When LaY₃B₂₄ (P4/mmm, #123) is calculated with r²SCAN, the volume is 9.9 Å³/atom.